GGA-PBE predicts that CoPdSi<sub>2</sub> (space group Pmc2<sub>1</sub>) has a volume of the unit cell of 106.6 Å³ and a number of atoms in the cell of 8.
revTPSS predicts that TaRuFe2 (space group P4/mmm) has a volume of the unit cell (Z = 1) of 51.94 Å³.
r2SCAN+rVV10 predicts that Tb<sub>32</sub>GaPo<sub>31</sub> (space group Pm-3m) has a volume of the unit cell of 2001 Å³ and a number of formula units Z of 1.
r²SCAN predicts that NiInSn<sub>3</sub> (space group C2/m) has a volume of the unit cell (20 atoms) of 456.8 Å³.
MACE-MPA-0 (machine-learned potential) gives CaTiN<sub>2</sub>O<sub>8</sub> (space group P-3) a volume of the unit cell of 128.2 Å³, a number of atoms in the cell of 12 and a volume per atom of 10.68 Å³.
r²SCAN predicts that Ta<sub>5</sub>Mo<sub>2</sub> (space group I4/mmm) has a volume of the unit cell (14 atoms) of 241.3 Å³.
r²SCAN predicts that BaAu<sub>2</sub>SnSe<sub>3</sub>S (space group P1) has a volume of the unit cell (8 atoms) of 232.8 Å³.
optB88-vdW gives Ni2AlSb (space group Pmn21) (remark: doubtful: it relaxed to a cell whose proportions differ from the given one's by over 8%) a volume of the unit cell of 123.8 Å³, a number of formula units Z of 2 and a volume per atom of 15.47 Å³.
PET-OMat-S (machine-learned potential) gives Al<sub>6</sub>NAs<sub>5</sub> (space group P3m1) a volume of the unit cell (12 atoms) of 255.0 Å³ and a volume per atom of 21.25 Å³.
MACE-MPA-0 (machine-learned potential) gives TaNbO<sub>4</sub> (space group Cmmm) a volume of the unit cell of 145.6 Å³, a number of atoms in the cell of 12 and a volume per atom of 12.13 Å³.
PET-MAD-S 1.6 (machine-learned potential) predicts that HfNb3Si4 (space group Pmmm) has a volume of the unit cell (Z = 1) of 129.8 Å³.
r2SCAN+rVV10 predicts that thenardite-type cadmium orthosilicate has a volume of the unit cell of 692.2 Å³ and a number of atoms in the cell of 56.
r2SCAN+U predicts that BaCr<sub>2</sub>(SeO<sub>3</sub>)<sub>4</sub> (space group P-1) has a volume of the unit cell of 274.0 Å³ and a number of atoms in the cell of 19.
PET-OMat-S (machine-learned potential) gives Y<sub>3</sub>Sc<sub>3</sub>InN<sub>7</sub> (space group R3m) a volume of the unit cell (hexagonal axes) of 549.7 Å³ and a number of formula units Z of 3.
r²SCAN gives Pt<sub>4</sub>CuZn<sub>5</sub> (space group P4/mmm) a volume of the unit cell (Z = 1) of 138.4 Å³ and a volume per atom of 13.84 Å³.
r²SCAN gives KLaMgSb<sub>2</sub> (space group P3m1) a volume of the unit cell of 181.1 Å³ and a number of formula units Z of 1.
r2SCAN+rVV10 predicts that WMoSe<sub>2</sub>S<sub>2</sub> (space group P-3m1) has a volume of the unit cell of 231.8 Å³ and a number of formula units Z of 2.
GGA-PBE predicts that Zn3In (space group I4/mmm) has a volume of the unit cell of 145.2 Å³ and a number of atoms in the cell of 8.
PBE+D3(BJ) predicts that In4TeSeS2 (space group P3m1) has a volume of the unit cell of 233.3 Å³, a number of formula units Z of 1 and a volume per atom of 29.17 Å³.
GGA-PBEsol predicts that Ta (space group Im-3m) has a volume of the unit cell of 35.36 Å³ and a number of atoms in the cell of 2.
r²SCAN predicts that U3TiBi3Sb2 (space group P63/mcm) has a volume of the unit cell of 486.2 Å³ and a number of atoms in the cell of 18.
r²SCAN predicts that Mg<sub>3</sub>Rh (space group P6<sub>3</sub>/mmc) has a volume of the unit cell (8 atoms) of 139.5 Å³ and a volume per atom of 17.44 Å³.
r²SCAN gives manganese thiogallate (MnGa<sub>2</sub>S<sub>4</sub>) (space group I-4) a volume of the unit cell (14 atoms) of 306.2 Å³ and a volume per atom of 21.87 Å³.
r²SCAN gives NaBa<sub>2</sub>TcH<sub>6</sub> (space group P-3m1) a volume of the unit cell (Z = 1) of 157.1 Å³ and a volume per atom of 15.71 Å³.